Calculated properties

compound & symmetry & functional & total spin magnetic moment with spin-orbit coupling [μB per formula unit] \\
\hline
Y3WC3 & Cmcm & r²SCAN & 0.47 \\